Simulation summary

At the r2SCAN+rVV10 level, ScZrF₇ [I4/mmm, tetragonal] shows a unit cell volume of 482.8 Å³ and a number of formula units Z of 4.
According to r2SCAN+rVV10, AgCuIn₂Te₂S₂ [C2, monoclinic] has a volume of the unit cell of 427.7 Å³ and a number of atoms in the cell of 16.
According to DFT-PBE, TaSi [Cmmm, orthorhombic] has a unit cell volume of 63.46 Å³ and a number of atoms in the cell of 4.
At the DFT-PBEsol level, Ag₂TaNbO₆ [R3̄, rhombohedral] shows a cell volume (hexagonal axes, 30 atoms) of 359.9 Å³.
At the r2SCAN+rVV10 level, K₄SeS₂ [R3̄m, rhombohedral] shows a conventional cell volume (hexagonal axes, 21 atoms) of 652.5 Å³.
According to DFT-r2SCAN, K4NaTlO4 [I222] has a unit-cell volume of 386.6 Å³ and a number of formula units Z of 2.
At the DFT-r2SCAN level, Na₄BaBi₂ [R3̄m, rhombohedral] shows a volume of the unit cell (hexagonal axes, Z = 3) of 696.8 Å³ and a volume per atom of 33.18 Å³.
According to PBE+U, Mn₂FeCl₆ [P4₂/mnm, tetragonal] has a unit cell volume of 420.3 Å³ and a number of formula units Z of 2.
At the BLYP level, BeCdO2 [Pmn21] shows a unit cell volume (Z = 2) of 88.29 Å³.
At the DFT-HSE06 level, Ag4BC [P4/mmm] shows a cell volume V of 88.03 Å³ and a number of formula units Z of 1.
At the DFT-r2SCAN level, HfTi₄Bi₄ [I4/m, tetragonal] shows a cell volume V (Z = 2) of 438.3 Å³ and a volume per atom of 24.35 Å³.
At the DFT-HSE06 level, Mg₃Se₂S [Cmc2₁, orthorhombic] shows a unit cell volume of 601.2 Å³, a number of formula units Z of 4 and a volume per atom of 25.05 Å³.